| Crystal | Symmetry | Functional | Remark | E_CBM − E(H⁺/H₂) at pH 7 (G0W0, vacuum energy scale) [eV] |
|---|---|---|---|---|
| CdRb₂Se₄Si(110) | I4̄2m, No. 121 | band alignment in G0W0 (on r²SCAN's bands) | about 2.4 eV less on a face of like energy | 3.50 |